Calculated properties

Cs3S4Ta (I-43m) | PBE | ρ_calc: 3.77 g/cc | decomposition energy ΔE_d (compound minus competing phases): 58 meV atom⁻¹ | energy of cohesion: 4.09 eV atom⁻¹
HfS4V (P2/m), nanosheet, 1 monolayer | PBE+D3(BJ) | cleavage energy E_cl: 0.50 J m⁻²